DFT results

When LaPd5Al2 in I4/mmm is calculated with r2SCAN meta-GGA, the bulk modulus is 131 GPa.

When interstitial H in HgInAsSe in R3m, No. 160 (in the growth that favours it most) is calculated with r2SCAN+rVV10 with HSE06 band edges, the formation energy with Fermi level at valence band top (charge +1) is 0.88 eV and the formation energy with Fermi level at valence band top (charge 0) is 1.08 eV.

We ran r2SCAN with HSE06 band edges on Cl on the O site in PrInO3 (praseodymium indate) in Pnma, No. 62 (site 4c at 0.45 0.25 0.62, in the growth that favours it most) and found that its formation energy with Fermi level at valence band top (charge +1) is -0.41 eV and its formation energy with Fermi level at valence band top (charge 0) is 3.78 eV.

We ran r2SCAN+rVV10 on FrSeH in I4/m, No. 87 and found that its energy above hull is 0.0 meV/atom, its density is 5.74 g/cm³ and its formation energy with spin-orbit coupling is -0.848 eV/atom.

When AuInS2 in P63/mmc, No. 194 (at 300 K) is calculated with r2SCAN meta-GGA, the lattice thermal conductivity (a) is 5.7 W/(m K), the lattice thermal conductivity (b) is 5.7 W/(m K) and the lattice thermal conductivity (c) is 13 W/(m K).

When CuBeF4 in C2/c, No. 15 is calculated with r2SCAN+U, the bulk modulus is 46 GPa.

We ran r2SCAN+rVV10 on HgZn3Se4 in Pmn21, No. 31 (at 300 K) and found that its median free path (heat carriers) is 55 nm, its median speed (heat carriers) is 1.7 km/s and its median lifetime (heat carriers) is 32 ps.

We ran r2SCAN meta-GGA on BaScO(AsO4) in C2/c and found that its nearest neighbours (As–O) is 1.70 Å, its nearest neighbours (Sc–O) is 1.97 Å and its nearest neighbours (Ba–O) is 2.52 Å.